Task: estimate the HSE06 with spin–orbit coupling result for hole-type charge carriers in Au₂ZnF₈ [P2₁/c] (remark: The holes are so heavy that they may hop rather than move in bands, which the calculation assumes).
Answer: Seebeck coefficient at 300 K (doping 1e+18 per cm³) 790 μV/K, Seebeck coefficient at 300 K (doping 1e+19 per cm³) 592 μV/K, Seebeck coefficient at 300 K (doping 1e+20 per cm³) 393 μV/K and Seebeck coefficient at 300 K (doping 1e+21 per cm³) 194 μV/K

Q: What does r2SCAN with spin–orbit coupling give for hole-type charge carriers in Zn₃CaO₄ [Amm2]?
A: The Seebeck coefficient at 300 K (doping 1e+18 per cm³) is 680 μV/K, the Seebeck coefficient at 300 K (doping 1e+19 per cm³) is 482 μV/K, the Seebeck coefficient at 300 K (doping 1e+20 per cm³) is 290 μV/K and the Seebeck coefficient at 300 K (doping 1e+21 per cm³) is 126 μV/K.

Task: estimate the r2SCAN with spin–orbit coupling result for conduction-band electrons in Bi₂Ge₂O₇ [C2/m].
Answer: Seebeck coefficient at 300 K (doping 1e+18 per cm³) -425 μV/K, Seebeck coefficient at 300 K (doping 1e+19 per cm³) -233 μV/K, Seebeck coefficient at 300 K (doping 1e+20 per cm³) -80 μV/K and Seebeck coefficient at 300 K (doping 1e+21 per cm³) -20 μV/K

Q: What does HSE06 with spin–orbit coupling give for hole-type charge carriers in thallium tetrafluoroaluminate [I4/mcm]?
A: The Seebeck coefficient at 300 K (doping 1e+18 per cm³) is 715 μV/K, the Seebeck coefficient at 300 K (doping 1e+19 per cm³) is 517 μV/K, the Seebeck coefficient at 300 K (doping 1e+20 per cm³) is 320 μV/K and the Seebeck coefficient at 300 K (doping 1e+21 per cm³) is 130 μV/K.

Q: What does r2SCAN with spin–orbit coupling give for hole-type charge carriers in Zn₈Se₇S [F-43m]?
A: The Seebeck coefficient at 300 K (doping 1e+18 per cm³) is 502 μV/K, the Seebeck coefficient at 300 K (doping 1e+19 per cm³) is 307 μV/K, the Seebeck coefficient at 300 K (doping 1e+20 per cm³) is 134 μV/K and the Seebeck coefficient at 300 K (doping 1e+21 per cm³) is 49 μV/K.

Q: What does HSE06 with spin–orbit coupling give for hole-type charge carriers in SnSe₃ [P2₁/m]?
A: The Seebeck coefficient at 300 K (doping 1e+18 per cm³) is 11 μV/K, the Seebeck coefficient at 300 K (doping 1e+19 per cm³) is 11 μV/K, the Seebeck coefficient at 300 K (doping 1e+20 per cm³) is 15 μV/K and the Seebeck coefficient at 300 K (doping 1e+21 per cm³) is 15 μV/K.

Q: What does r2SCAN with spin–orbit coupling give for hole-type charge carriers in β′-diarsenic tritelluride (remark: The undoped crystal's own electrons and holes change the coefficient by 10 μV/K or more up to 10¹⁹ per cm³ at 600 K and up to 10²⁰ at 900 K, and the second set's often at heavier doping and lower temperature too. Those values, of which some even have their sign reversed, hang on the gap, and on giving electrons and holes the same relaxation time. r2SCAN usually makes a gap too narrow. In the DFT code and without spin-orbit coupling, HSE06 gives these bands a gap of 0.62 eV)?
A: The Seebeck coefficient at 300 K (doping 1e+18 per cm³) is 442 μV/K, the Seebeck coefficient at 300 K (doping 1e+19 per cm³) is 257 μV/K, the Seebeck coefficient at 300 K (doping 1e+20 per cm³) is 112 μV/K and the Seebeck coefficient at 300 K (doping 1e+21 per cm³) is 41 μV/K.

Q: What does r2SCAN with spin–orbit coupling give for electrons in beta-AgVO3 [Cm]?
A: The Seebeck coefficient at 300 K (doping 1e+18 per cm³) is -700 μV/K, the Seebeck coefficient at 300 K (doping 1e+19 per cm³) is -502 μV/K, the Seebeck coefficient at 300 K (doping 1e+20 per cm³) is -305 μV/K and the Seebeck coefficient at 300 K (doping 1e+21 per cm³) is -130 μV/K.

Task: estimate the r2SCAN with spin–orbit coupling result for holes in Ag2PbGeS4 [Ama2] (remark: The undoped crystal's own electrons and holes change the coefficient by 10 μV/K or more up to 10¹⁸ per cm³ at 900 K, and the second set's often at heavier doping and lower temperature too. Those values hang on the gap, and on giving electrons and holes the same relaxation time. r2SCAN usually makes a gap too narrow).
Answer: Seebeck coefficient at 300 K (doping 1e+18 per cm³) 554 μV/K, Seebeck coefficient at 300 K (doping 1e+19 per cm³) 358 μV/K, Seebeck coefficient at 300 K (doping 1e+20 per cm³) 174 μV/K and Seebeck coefficient at 300 K (doping 1e+21 per cm³) 44 μV/K

Q: What does HSE06 with spin–orbit coupling give for electrons in CaC2O2N2 [R3c]?
A: The Seebeck coefficient at 300 K (doping 1e+18 per cm³) is -738 μV/K, the Seebeck coefficient at 300 K (doping 1e+19 per cm³) is -539 μV/K, the Seebeck coefficient at 300 K (doping 1e+20 per cm³) is -340 μV/K and the Seebeck coefficient at 300 K (doping 1e+21 per cm³) is -137 μV/K.

Task: estimate the HSE06 with spin–orbit coupling result for conduction-band electrons in SnTiCa₂Si₂O₁₀ [P-1].
Answer: Seebeck coefficient at 300 K (doping 1e+18 per cm³) -752 μV/K, Seebeck coefficient at 300 K (doping 1e+19 per cm³) -554 μV/K, Seebeck coefficient at 300 K (doping 1e+20 per cm³) -355 μV/K and Seebeck coefficient at 300 K (doping 1e+21 per cm³) -149 μV/K

Task: estimate the HSE06 with spin–orbit coupling result for electrons in TiBe [Pm-3m].
Answer: Seebeck coefficient at 300 K (doping 1e+18 per cm³) 25 μV/K, Seebeck coefficient at 300 K (doping 1e+19 per cm³) 25 μV/K, Seebeck coefficient at 300 K (doping 1e+20 per cm³) 26 μV/K and Seebeck coefficient at 300 K (doping 1e+21 per cm³) 29 μV/K

Q: What does HSE06 with spin–orbit coupling give for conduction-band electrons in Lu₄Sr₃O₉ [R32]?
A: The Seebeck coefficient at 300 K (doping 1e+18 per cm³) is -392 μV/K, the Seebeck coefficient at 300 K (doping 1e+19 per cm³) is -203 μV/K and the Seebeck coefficient at 300 K (doping 1e+20 per cm³) is -63 μV/K.

Q: What does HSE06 with spin–orbit coupling give for hole-type charge carriers in Sn₂Li₇ [Cmmm]?
A: The Seebeck coefficient at 300 K (doping 1e+18 per cm³) is -8 μV/K, the Seebeck coefficient at 300 K (doping 1e+19 per cm³) is -8 μV/K, the Seebeck coefficient at 300 K (doping 1e+20 per cm³) is -8 μV/K and the Seebeck coefficient at 300 K (doping 1e+21 per cm³) is 0 μV/K.

Task: estimate the r2SCAN with spin–orbit coupling result for hole-type charge carriers in Y₇LuO₁₂ [I2₁2₁2₁] (remark: The holes are so heavy that they may hop rather than move in bands, which the calculation assumes).
Answer: Seebeck coefficient at 300 K (doping 1e+18 per cm³) 700 μV/K, Seebeck coefficient at 300 K (doping 1e+19 per cm³) 502 μV/K, Seebeck coefficient at 300 K (doping 1e+20 per cm³) 303 μV/K and Seebeck coefficient at 300 K (doping 1e+21 per cm³) 106 μV/K

Task: estimate the HSE06 with spin–orbit coupling result for conduction-band electrons in BeCdS₂ [I-42d].
Answer: Seebeck coefficient at 300 K (doping 1e+18 per cm³) -330 μV/K, Seebeck coefficient at 300 K (doping 1e+19 per cm³) -149 μV/K and Seebeck coefficient at 300 K (doping 1e+20 per cm³) -42 μV/K

Task: estimate the HSE06 with spin–orbit coupling result for holes in Cu2HgSnSe2S2 [Fmm2].
Answer: Seebeck coefficient at 300 K (doping 1e+19 per cm³) 319 μV/K, Seebeck coefficient at 300 K (doping 1e+20 per cm³) 160 μV/K and Seebeck coefficient at 300 K (doping 1e+21 per cm³) 59 μV/K

Q: What does HSE06 with spin–orbit coupling give for electrons in RbPt2S3 [R-3m]?
A: The Seebeck coefficient at 300 K (doping 1e+18 per cm³) is -528 μV/K, the Seebeck coefficient at 300 K (doping 1e+19 per cm³) is -331 μV/K, the Seebeck coefficient at 300 K (doping 1e+20 per cm³) is -151 μV/K and the Seebeck coefficient at 300 K (doping 1e+21 per cm³) is -42 μV/K.

Q: What does HSE06 with spin–orbit coupling give for conduction-band electrons in Na₂GeS₃ [P2₁/c]?
A: The Seebeck coefficient at 300 K (doping 1e+18 per cm³) is -380 μV/K, the Seebeck coefficient at 300 K (doping 1e+19 per cm³) is -195 μV/K and the Seebeck coefficient at 300 K (doping 1e+20 per cm³) is -84 μV/K.

Q: What does r2SCAN with spin–orbit coupling give for electrons in LaTiSbO6 [P312]?
A: The Seebeck coefficient at 300 K (doping 1e+18 per cm³) is -524 μV/K, the Seebeck coefficient at 300 K (doping 1e+19 per cm³) is -328 μV/K, the Seebeck coefficient at 300 K (doping 1e+20 per cm³) is -150 μV/K and the Seebeck coefficient at 300 K (doping 1e+21 per cm³) is -44 μV/K.

Task: estimate the r2SCAN with spin–orbit coupling result for conduction-band electrons in Mg(OTf)2 [R-3].
Answer: Seebeck coefficient at 300 K (doping 1e+18 per cm³) -521 μV/K, Seebeck coefficient at 300 K (doping 1e+19 per cm³) -325 μV/K, Seebeck coefficient at 300 K (doping 1e+20 per cm³) -141 μV/K and Seebeck coefficient at 300 K (doping 1e+21 per cm³) -27 μV/K

Q: What does HSE06 with spin–orbit coupling give for hole-type charge carriers in germanium disulphide [P4₂/nmc]?
A: The Seebeck coefficient at 300 K (doping 1e+18 per cm³) is 697 μV/K, the Seebeck coefficient at 300 K (doping 1e+19 per cm³) is 498 μV/K, the Seebeck coefficient at 300 K (doping 1e+20 per cm³) is 300 μV/K and the Seebeck coefficient at 300 K (doping 1e+21 per cm³) is 110 μV/K.

Task: estimate the r2SCAN with spin–orbit coupling result for conduction-band electrons in Sr₂Te₃O₈ [C2/c].
Answer: Seebeck coefficient at 300 K (doping 1e+18 per cm³) -644 μV/K, Seebeck coefficient at 300 K (doping 1e+19 per cm³) -446 μV/K and Seebeck coefficient at 300 K (doping 1e+20 per cm³) -250 μV/K

Q: What does r2SCAN with spin–orbit coupling give for hole-type charge carriers in diaspore (aluminium oxide hydroxide)?
A: The Seebeck coefficient at 300 K (doping 1e+18 per cm³) is 645 μV/K, the Seebeck coefficient at 300 K (doping 1e+19 per cm³) is 447 μV/K, the Seebeck coefficient at 300 K (doping 1e+20 per cm³) is 253 μV/K and the Seebeck coefficient at 300 K (doping 1e+21 per cm³) is 94 μV/K.

Q: What does HSE06 with spin–orbit coupling give for conduction-band electrons in SnPdSe₃ [C2/m]?
A: The Seebeck coefficient at 300 K (doping 1e+18 per cm³) is -435 μV/K, the Seebeck coefficient at 300 K (doping 1e+19 per cm³) is -243 μV/K, the Seebeck coefficient at 300 K (doping 1e+20 per cm³) is -88 μV/K and the Seebeck coefficient at 300 K (doping 1e+21 per cm³) is -38 μV/K.

Task: estimate the HSE06 with spin–orbit coupling result for holes in Zn2Sn2As3P [C2].
Answer: Seebeck coefficient at 300 K (doping 1e+18 per cm³) 408 μV/K, Seebeck coefficient at 300 K (doping 1e+19 per cm³) 229 μV/K, Seebeck coefficient at 300 K (doping 1e+20 per cm³) 102 μV/K and Seebeck coefficient at 300 K (doping 1e+21 per cm³) 38 μV/K

Q: What does r2SCAN with spin–orbit coupling give for conduction-band electrons in CaB₄O₆F₂ [P-1]?
A: The Seebeck coefficient at 300 K (doping 1e+18 per cm³) is -441 μV/K, the Seebeck coefficient at 300 K (doping 1e+19 per cm³) is -248 μV/K and the Seebeck coefficient at 300 K (doping 1e+20 per cm³) is -88 μV/K.

Q: What does HSE06 with spin–orbit coupling give for hole-type charge carriers in Ga₂Mg₃S₆ [R3]?
A: The Seebeck coefficient at 300 K (doping 1e+18 per cm³) is 656 μV/K, the Seebeck coefficient at 300 K (doping 1e+19 per cm³) is 457 μV/K, the Seebeck coefficient at 300 K (doping 1e+20 per cm³) is 260 μV/K and the Seebeck coefficient at 300 K (doping 1e+21 per cm³) is 80 μV/K.

Task: estimate the r2SCAN with spin–orbit coupling result for conduction-band electrons in ZrSrGeO₅ [C2/c].
Answer: Seebeck coefficient at 300 K (doping 1e+18 per cm³) -416 μV/K, Seebeck coefficient at 300 K (doping 1e+19 per cm³) -224 μV/K, Seebeck coefficient at 300 K (doping 1e+20 per cm³) -76 μV/K and Seebeck coefficient at 300 K (doping 1e+21 per cm³) -19 μV/K

Task: estimate the r2SCAN with spin–orbit coupling result for hole-type charge carriers in SnAu₂SrS₄ [I222] (remark: The undoped crystal's own electrons and holes change the coefficient by 10 μV/K or more up to 10¹⁸ per cm³ at 900 K, and the second set's often at heavier doping and lower temperature too. Those values hang on the gap, and on giving electrons and holes the same relaxation time. r2SCAN usually makes a gap too narrow. HSE06 gives these bands a gap of 1.50 eV).
Answer: Seebeck coefficient at 300 K (doping 1e+18 per cm³) 454 μV/K, Seebeck coefficient at 300 K (doping 1e+19 per cm³) 259 μV/K, Seebeck coefficient at 300 K (doping 1e+20 per cm³) 94 μV/K and Seebeck coefficient at 300 K (doping 1e+21 per cm³) 19 μV/K

Q: What does HSE06 with spin–orbit coupling give for hole-type charge carriers in HgAg₂SiSe₂S₂ [C2]?
A: The Seebeck coefficient at 300 K (doping 1e+18 per cm³) is 553 μV/K, the Seebeck coefficient at 300 K (doping 1e+19 per cm³) is 357 μV/K, the Seebeck coefficient at 300 K (doping 1e+20 per cm³) is 177 μV/K and the Seebeck coefficient at 300 K (doping 1e+21 per cm³) is 61 μV/K.

Task: estimate the r2SCAN with spin–orbit coupling result for electrons in CsSbF6 [R-3].
Answer: Seebeck coefficient at 300 K (doping 1e+18 per cm³) -473 μV/K, Seebeck coefficient at 300 K (doping 1e+19 per cm³) -278 μV/K, Seebeck coefficient at 300 K (doping 1e+20 per cm³) -110 μV/K and Seebeck coefficient at 300 K (doping 1e+21 per cm³) -27 μV/K